DFT results

Q: What does r²SCAN+SOC give for electrons in Sr3Rh8B6 (space group Fmmm) (remark: The undoped crystal's own electrons and holes change the coefficient by 10 μV/K or more up to 10²¹ per cm³ at 300 K, up to 10²¹ at 600 K and up to 10²¹ at 900 K, and the second set's often at heavier doping and lower temperature too. Those values, of which some even have their sign reversed, hang on the overlap, and on giving electrons and holes the same relaxation time. r2SCAN can close a real gap. HSE06 gives these bands no gap)?
A: The thermoelectric power at 600 K and a carrier density of 1e+18 cm⁻³ is 2 uV/K, the thermoelectric power at 600 K and a carrier density of 1e+19 cm⁻³ is 2 uV/K, the thermoelectric power at 600 K and a carrier density of 1e+20 cm⁻³ is 3 uV/K and the thermoelectric power at 600 K and a carrier density of 1e+21 cm⁻³ is 7 uV/K.

Q: What does r²SCAN+SOC give for electrons in Cu2ZrSe3 (space group C2/m) (remark: The undoped crystal's own electrons and holes change the coefficient by 10 μV/K or more up to 10¹⁸ per cm³ at 600 K and up to 10¹⁹ at 900 K, and the second set's often at heavier doping and lower temperature too. Those values hang on the gap, and on giving electrons and holes the same relaxation time. r2SCAN usually makes a gap too narrow)?
A: The thermoelectric power at 600 K and a carrier density of 1e+18 cm⁻³ is -416 uV/K, the thermoelectric power at 600 K and a carrier density of 1e+19 cm⁻³ is -401 uV/K, the thermoelectric power at 600 K and a carrier density of 1e+20 cm⁻³ is -213 uV/K and the thermoelectric power at 600 K and a carrier density of 1e+21 cm⁻³ is -41 uV/K.

Task: estimate the r²SCAN+SOC result for valence-band holes in nevskite (bismuth monoselenide) (remark: The undoped crystal's own electrons and holes change the coefficient by 10 μV/K or more up to 10²⁰ per cm³ at 300 K, up to 10²⁰ at 600 K and up to 10²¹ at 900 K, and the second set's often at heavier doping and lower temperature too. Those values, of which some even have their sign reversed, hang on the overlap, and on giving electrons and holes the same relaxation time. r2SCAN can close a real gap. HSE06 gives these bands no gap).
Answer: thermoelectric power at 600 K and a carrier density of 1e+18 cm⁻³ -39 uV/K, thermoelectric power at 600 K and a carrier density of 1e+19 cm⁻³ -36 uV/K and thermoelectric power at 600 K and a carrier density of 1e+21 cm⁻³ 17 uV/K

Task: estimate the HSE06+SOC result for conduction-band electrons in Tl2SnO3 (space group Pnma).
Answer: thermoelectric power at 600 K and a carrier density of 1e+18 cm⁻³ -577 uV/K, thermoelectric power at 600 K and a carrier density of 1e+19 cm⁻³ -386 uV/K, thermoelectric power at 600 K and a carrier density of 1e+20 cm⁻³ -226 uV/K and thermoelectric power at 600 K and a carrier density of 1e+21 cm⁻³ -76 uV/K

Q: What does HSE06+SOC give for valence-band holes in TlAgSe (space group Pnma)?
A: The thermoelectric power at 600 K and a carrier density of 1e+18 cm⁻³ is 651 uV/K, the thermoelectric power at 600 K and a carrier density of 1e+19 cm⁻³ is 453 uV/K, the thermoelectric power at 600 K and a carrier density of 1e+20 cm⁻³ is 259 uV/K and the thermoelectric power at 600 K and a carrier density of 1e+21 cm⁻³ is 103 uV/K.

Task: estimate the HSE06+SOC result for conduction-band electrons in LuRh3C (space group Pm-3m).
Answer: thermoelectric power at 600 K and a carrier density of 1e+18 cm⁻³ -7 uV/K, thermoelectric power at 600 K and a carrier density of 1e+19 cm⁻³ -8 uV/K, thermoelectric power at 600 K and a carrier density of 1e+20 cm⁻³ -14 uV/K and thermoelectric power at 600 K and a carrier density of 1e+21 cm⁻³ -31 uV/K

Q: What does r²SCAN+SOC give for conduction-band electrons in Ba2AgBi (space group Fm-3m) (remark: The undoped crystal's own electrons and holes change the coefficient by 10 μV/K or more up to 10¹⁸ per cm³ at 300 K, up to 10¹⁹ at 600 K and up to 10²⁰ at 900 K, and the second set's often at heavier doping and lower temperature too. Those values hang on the gap, and on giving electrons and holes the same relaxation time. r2SCAN usually makes a gap too narrow. HSE06 gives these bands a gap of 0.23 eV)?
A: The thermoelectric power at 600 K and a carrier density of 1e+18 cm⁻³ is -54 uV/K, the thermoelectric power at 600 K and a carrier density of 1e+19 cm⁻³ is -188 uV/K, the thermoelectric power at 600 K and a carrier density of 1e+20 cm⁻³ is -178 uV/K and the thermoelectric power at 600 K and a carrier density of 1e+21 cm⁻³ is -47 uV/K.

Q: What does r²SCAN+SOC give for conduction-band electrons in stibnite antimony sulfide (space group Pnma)?
A: The thermoelectric power at 600 K and a carrier density of 1e+18 cm⁻³ is -607 uV/K, the thermoelectric power at 600 K and a carrier density of 1e+19 cm⁻³ is -409 uV/K, the thermoelectric power at 600 K and a carrier density of 1e+20 cm⁻³ is -214 uV/K and the thermoelectric power at 600 K and a carrier density of 1e+21 cm⁻³ is -50 uV/K.

Task: estimate the r²SCAN+SOC result for conduction-band electrons in ordered Mg0.5Zn0.5SnAs2 (space group I-4) (remark: The undoped crystal's own electrons and holes change the coefficient by 10 μV/K or more up to 10¹⁸ per cm³ at 900 K, and the second set's often at heavier doping and lower temperature too. Those values hang on the gap, and on giving electrons and holes the same relaxation time. r2SCAN usually makes a gap too narrow. HSE06 gives these bands a gap of 0.93 eV).
Answer: thermoelectric power at 600 K and a carrier density of 1e+18 cm⁻³ -240 uV/K, thermoelectric power at 600 K and a carrier density of 1e+19 cm⁻³ -108 uV/K and thermoelectric power at 600 K and a carrier density of 1e+20 cm⁻³ -94 uV/K

Task: estimate the r²SCAN+SOC result for electrons in C2H6Ag2N12 (space group C2/c) (remark: The undoped crystal's own electrons and holes change the coefficient by 10 μV/K or more up to 10¹⁹ per cm³ at 600 K and up to 10²⁰ at 900 K, and the second set's often at heavier doping and lower temperature too. Those values, of which some even have their sign reversed, hang on the gap, and on giving electrons and holes the same relaxation time. r2SCAN usually makes a gap too narrow. HSE06 gives these bands a gap of 1.70 eV; The electrons are so heavy that they may hop rather than move in bands, which the calculation assumes).
Answer: thermoelectric power at 600 K and a carrier density of 1e+19 cm⁻³ -549 uV/K, thermoelectric power at 600 K and a carrier density of 1e+20 cm⁻³ -367 uV/K and thermoelectric power at 600 K and a carrier density of 1e+21 cm⁻³ -161 uV/K

Task: estimate the r²SCAN+SOC result for conduction-band electrons in Ca2MoO5 (space group C2) (remark: The electrons are so heavy that they may hop rather than move in bands, which the calculation assumes).
Answer: thermoelectric power at 600 K and a carrier density of 1e+18 cm⁻³ -844 uV/K, thermoelectric power at 600 K and a carrier density of 1e+19 cm⁻³ -646 uV/K, thermoelectric power at 600 K and a carrier density of 1e+20 cm⁻³ -448 uV/K and thermoelectric power at 600 K and a carrier density of 1e+21 cm⁻³ -251 uV/K

Q: What does HSE06+SOC give for conduction-band electrons in CaPt3O6 (space group Cmmm)?
A: The thermoelectric power at 600 K and a carrier density of 1e+18 cm⁻³ is -720 uV/K, the thermoelectric power at 600 K and a carrier density of 1e+19 cm⁻³ is -526 uV/K, the thermoelectric power at 600 K and a carrier density of 1e+20 cm⁻³ is -331 uV/K and the thermoelectric power at 600 K and a carrier density of 1e+21 cm⁻³ is -155 uV/K.

Q: What does r²SCAN+SOC give for conduction-band electrons in 1T-titanium diselenide (remark: The undoped crystal's own electrons and holes change the coefficient by 10 μV/K or more up to 10²¹ per cm³ at 300 K, up to 10²¹ at 600 K and up to 10²¹ at 900 K, and the second set's often at heavier doping and lower temperature too. Those values hang on the overlap, and on giving electrons and holes the same relaxation time. r2SCAN can close a real gap. HSE06 gives these bands no gap)?
A: The thermoelectric power at 600 K and a carrier density of 1e+18 cm⁻³ is -19 uV/K, the thermoelectric power at 600 K and a carrier density of 1e+19 cm⁻³ is -19 uV/K, the thermoelectric power at 600 K and a carrier density of 1e+20 cm⁻³ is -24 uV/K and the thermoelectric power at 600 K and a carrier density of 1e+21 cm⁻³ is -50 uV/K.

Q: What does r²SCAN+SOC give for valence-band holes in topaz-type Al2GeO4F2?
A: The thermoelectric power at 600 K and a carrier density of 1e+18 cm⁻³ is 717 uV/K, the thermoelectric power at 600 K and a carrier density of 1e+19 cm⁻³ is 518 uV/K, the thermoelectric power at 600 K and a carrier density of 1e+20 cm⁻³ is 322 uV/K and the thermoelectric power at 600 K and a carrier density of 1e+21 cm⁻³ is 142 uV/K.

Q: What does r²SCAN+SOC give for valence-band holes in Cs2SnAs2 (space group Ibam) (remark: The undoped crystal's own electrons and holes change the coefficient by 10 μV/K or more up to 10¹⁸ per cm³ at 900 K, and the second set's often at heavier doping and lower temperature too. Those values hang on the gap, and on giving electrons and holes the same relaxation time. r2SCAN usually makes a gap too narrow. HSE06 gives these bands a gap of 1.68 eV)?
A: The thermoelectric power at 600 K and a carrier density of 1e+18 cm⁻³ is 610 uV/K, the thermoelectric power at 600 K and a carrier density of 1e+19 cm⁻³ is 413 uV/K, the thermoelectric power at 600 K and a carrier density of 1e+20 cm⁻³ is 226 uV/K and the thermoelectric power at 600 K and a carrier density of 1e+21 cm⁻³ is 93 uV/K.

Q: What does r²SCAN+SOC give for conduction-band electrons in baddeleyite-type niobium oxynitride (space group P2_1/c)?
A: The thermoelectric power at 600 K and a carrier density of 1e+18 cm⁻³ is -706 uV/K, the thermoelectric power at 600 K and a carrier density of 1e+19 cm⁻³ is -508 uV/K, the thermoelectric power at 600 K and a carrier density of 1e+20 cm⁻³ is -321 uV/K and the thermoelectric power at 600 K and a carrier density of 1e+21 cm⁻³ is -176 uV/K.

Task: estimate the HSE06+SOC result for conduction-band electrons in kesterite Ag2ZnGeS4 (space group I-4).
Answer: thermoelectric power at 600 K and a carrier density of 1e+18 cm⁻³ -381 uV/K, thermoelectric power at 600 K and a carrier density of 1e+19 cm⁻³ -194 uV/K and thermoelectric power at 600 K and a carrier density of 1e+20 cm⁻³ -63 uV/K

Task: estimate the HSE06+SOC result for valence-band holes in aluminium vanadate (space group C2/m).
Answer: thermoelectric power at 600 K and a carrier density of 1e+18 cm⁻³ 832 uV/K, thermoelectric power at 600 K and a carrier density of 1e+19 cm⁻³ 634 uV/K, thermoelectric power at 600 K and a carrier density of 1e+20 cm⁻³ 435 uV/K and thermoelectric power at 600 K and a carrier density of 1e+21 cm⁻³ 238 uV/K

Task: estimate the HSE06+SOC result for conduction-band electrons in monoclinic zirconium molybdate (space group C2/c).
Answer: thermoelectric power at 600 K and a carrier density of 1e+18 cm⁻³ -683 uV/K, thermoelectric power at 600 K and a carrier density of 1e+19 cm⁻³ -485 uV/K, thermoelectric power at 600 K and a carrier density of 1e+20 cm⁻³ -292 uV/K and thermoelectric power at 600 K and a carrier density of 1e+21 cm⁻³ -128 uV/K

Task: estimate the r²SCAN+SOC result for holes in MgCdGe2As4 (space group I-4) (remark: The undoped crystal's own electrons and holes change the coefficient by 10 μV/K or more up to 10¹⁸ per cm³ at 900 K, and the second set's often at heavier doping and lower temperature too. Those values hang on the gap, and on giving electrons and holes the same relaxation time. r2SCAN usually makes a gap too narrow. HSE06 gives these bands a gap of 1.10 eV).
Answer: thermoelectric power at 600 K and a carrier density of 1e+18 cm⁻³ 556 uV/K, thermoelectric power at 600 K and a carrier density of 1e+19 cm⁻³ 364 uV/K, thermoelectric power at 600 K and a carrier density of 1e+20 cm⁻³ 201 uV/K and thermoelectric power at 600 K and a carrier density of 1e+21 cm⁻³ 86 uV/K

Task: estimate the HSE06+SOC result for conduction-band electrons in Ti2O(PO4)2 (space group P-1) (remark: The electrons are so heavy that they may hop rather than move in bands, which the calculation assumes).
Answer: thermoelectric power at 600 K and a carrier density of 1e+18 cm⁻³ -850 uV/K, thermoelectric power at 600 K and a carrier density of 1e+19 cm⁻³ -651 uV/K, thermoelectric power at 600 K and a carrier density of 1e+20 cm⁻³ -453 uV/K and thermoelectric power at 600 K and a carrier density of 1e+21 cm⁻³ -259 uV/K

Q: What does HSE06+SOC give for valence-band holes in Cu2HgGeSeS3 (space group Cm)?
A: The thermoelectric power at 600 K and a carrier density of 1e+18 cm⁻³ is 636 uV/K, the thermoelectric power at 600 K and a carrier density of 1e+19 cm⁻³ is 440 uV/K, the thermoelectric power at 600 K and a carrier density of 1e+20 cm⁻³ is 258 uV/K and the thermoelectric power at 600 K and a carrier density of 1e+21 cm⁻³ is 115 uV/K.

Task: estimate the r²SCAN+SOC result for conduction-band electrons in As2SeS2 (space group P2_1/c).
Answer: thermoelectric power at 600 K and a carrier density of 1e+18 cm⁻³ -540 uV/K, thermoelectric power at 600 K and a carrier density of 1e+19 cm⁻³ -344 uV/K and thermoelectric power at 600 K and a carrier density of 1e+20 cm⁻³ -160 uV/K

Q: What does HSE06+SOC give for electrons in BaSrAuN (space group Cmcm)?
A: The thermoelectric power at 600 K and a carrier density of 1e+18 cm⁻³ is 54 uV/K, the thermoelectric power at 600 K and a carrier density of 1e+19 cm⁻³ is -35 uV/K, the thermoelectric power at 600 K and a carrier density of 1e+20 cm⁻³ is -160 uV/K and the thermoelectric power at 600 K and a carrier density of 1e+21 cm⁻³ is -42 uV/K.

Task: estimate the HSE06+SOC result for electrons in Sr2AuN (space group Cmcm).
Answer: thermoelectric power at 600 K and a carrier density of 1e+18 cm⁻³ -30 uV/K, thermoelectric power at 600 K and a carrier density of 1e+19 cm⁻³ -43 uV/K, thermoelectric power at 600 K and a carrier density of 1e+20 cm⁻³ -115 uV/K and thermoelectric power at 600 K and a carrier density of 1e+21 cm⁻³ -25 uV/K

Task: estimate the r²SCAN+SOC result for conduction-band electrons in Ta2PdS6 (space group C2/m) (remark: The undoped crystal's own electrons and holes change the coefficient by 10 μV/K or more up to 10²⁰ per cm³ at 300 K, up to 10²⁰ at 600 K and up to 10²¹ at 900 K, and the second set's often at heavier doping and lower temperature too. Those values hang on the overlap, and on giving electrons and holes the same relaxation time. r2SCAN can close a real gap. HSE06 gives these bands a gap of 0.32 eV).
Answer: thermoelectric power at 600 K and a carrier density of 1e+18 cm⁻³ -9 uV/K, thermoelectric power at 600 K and a carrier density of 1e+19 cm⁻³ -13 uV/K, thermoelectric power at 600 K and a carrier density of 1e+20 cm⁻³ -48 uV/K and thermoelectric power at 600 K and a carrier density of 1e+21 cm⁻³ -65 uV/K

Q: What does HSE06+SOC give for conduction-band electrons in ordered Ba1.5Sr0.5SnO3 (space group P-3m1)?
A: The thermoelectric power at 600 K and a carrier density of 1e+18 cm⁻³ is -603 uV/K, the thermoelectric power at 600 K and a carrier density of 1e+19 cm⁻³ is -406 uV/K, the thermoelectric power at 600 K and a carrier density of 1e+20 cm⁻³ is -220 uV/K and the thermoelectric power at 600 K and a carrier density of 1e+21 cm⁻³ is -104 uV/K.

Task: estimate the HSE06+SOC result for electrons in SrCd2Sb2 (space group P-3m1).
Answer: thermoelectric power at 600 K and a carrier density of 1e+18 cm⁻³ -399 uV/K, thermoelectric power at 600 K and a carrier density of 1e+19 cm⁻³ -252 uV/K and thermoelectric power at 600 K and a carrier density of 1e+20 cm⁻³ -86 uV/K

Task: estimate the HSE06+SOC result for conduction-band electrons in Ba2TiSnO6 (space group Fm-3m).
Answer: thermoelectric power at 600 K and a carrier density of 1e+18 cm⁻³ -678 uV/K, thermoelectric power at 600 K and a carrier density of 1e+19 cm⁻³ -481 uV/K and thermoelectric power at 600 K and a carrier density of 1e+20 cm⁻³ -302 uV/K

Task: estimate the HSE06+SOC result for valence-band holes in Cs2Hg3Sn2S8 (space group P-1).
Answer: thermoelectric power at 600 K and a carrier density of 1e+18 cm⁻³ 678 uV/K, thermoelectric power at 600 K and a carrier density of 1e+19 cm⁻³ 480 uV/K, thermoelectric power at 600 K and a carrier density of 1e+20 cm⁻³ 286 uV/K and thermoelectric power at 600 K and a carrier density of 1e+21 cm⁻³ 117 uV/K

Task: estimate the r²SCAN+SOC result for electrons in brownmillerite Sr2In2O5 (space group Ima2).
Answer: thermoelectric power at 600 K and a carrier density of 1e+18 cm⁻³ -440 uV/K, thermoelectric power at 600 K and a carrier density of 1e+19 cm⁻³ -247 uV/K and thermoelectric power at 600 K and a carrier density of 1e+20 cm⁻³ -90 uV/K

Task: estimate the r²SCAN+SOC result for conduction-band electrons in silver metagermanate (space group P2_12_12_1) (remark: The undoped crystal's own electrons and holes change the coefficient by 10 μV/K or more up to 10¹⁸ per cm³ at 600 K and up to 10¹⁹ at 900 K, and the second set's often at heavier doping and lower temperature too. Those values hang on the gap, and on giving electrons and holes the same relaxation time. r2SCAN usually makes a gap too narrow. HSE06 gives these bands a gap of 1.29 eV).
Answer: thermoelectric power at 600 K and a carrier density of 1e+18 cm⁻³ -330 uV/K, thermoelectric power at 600 K and a carrier density of 1e+19 cm⁻³ -296 uV/K and thermoelectric power at 600 K and a carrier density of 1e+20 cm⁻³ -122 uV/K